Simulation summary

Compound & Symmetry & Method & Result \\
\hline
iridium platinum silicide IrPtSi$_{2}$ & No. 31 & PET-OMat-S (machine-learned potential) & unit cell volume (Z = 2) 119.1 Å³ \\
HfPdIn & P-62m & r2SCAN & unit cell volume (Z = 3) 171.4 Å³; volume per atom 19.05 Å³ \\